Crystal	Space group	Method	Conventional cell volume (12 atoms) [Å³]	Volume per atom [Å³]
AsF5	I4/m	PBE+D3	165.5	13.79